Calculated properties

DFT (PBEsol) run on monoclinic yttrium orthovanadate [P2/c, #13] (remark: doubtful: it relaxed to a cell whose proportions differ from the given one's by over 8%) finished: unit-cell volume (Z = 2) = 138.0 Å³, volume per atom = 11.50 Å³
r2SCAN meta-GGA run on rhombohedral Li5Zn2N3 [R-3m, #166] finished: conventional cell volume (hexagonal axes) = 595.2 Å³, number of atoms in the cell = 60